formula, functional, remark, result
LaCuOSe(100) on PbBrF(001), r2SCAN+rVV10 with HSE06 band edges, -, ΔEv (LaCuOSe relative to PbBrF) 2.50 eV; ΔEc (LaCuOSe relative to PbBrF) 1.86 eV
hexagonal CdSe(0001)A on Ag₂BaS₂(0001), r2SCAN+rVV10 with HSE06 band edges, -, ΔEv (CdSe relative to Ag₂BaS₂) 0.28 eV; ΔEc (CdSe relative to Ag₂BaS₂) -0.25 eV
LiCl(100) on Y₂O₃(110), r2SCAN+rVV10 with HSE06 band edges, -, ΔEv (LiCl relative to Y₂O₃) -1.01 eV; ΔEc (LiCl relative to Y₂O₃) 1.21 eV
Ge(110) on BeTe(110), r2SCAN+rVV10, -, ΔEv (Ge relative to BeTe) 0.92 eV
cubic CdS(111)A on Sb₂Te₂Se(0001), r2SCAN+rVV10 with HSE06 band edges, -, ΔEv (CdS relative to Sb₂Te₂Se) -0.720 eV; ΔEc (CdS relative to Sb₂Te₂Se) 1.18 eV
Mg₂Si(111) on La₂SiO₅(100), r2SCAN+rVV10 with HSE06 band edges, -, ΔEv (Mg₂Si relative to La₂SiO₅) 4.15 eV; ΔEc (Mg₂Si relative to La₂SiO₅) -1.56 eV
CdSnAs₂(110) on ZnSnAs₂(110), r2SCAN+rVV10 with dielectric-dependent hybrid r2SCAN band edges, not checked against measurements, ΔEv (CdSnAs₂ relative to ZnSnAs₂) 0.01 eV; ΔEc (CdSnAs₂ relative to ZnSnAs₂) -0.43 eV
rhombohedral MoS₂(0001) on InSe(0001) [P6̄m2], r2SCAN+rVV10 with HSE06 band edges, -, ΔEv (MoS₂ relative to InSe) 0.15 eV; ΔEc (MoS₂ relative to InSe) 0.46 eV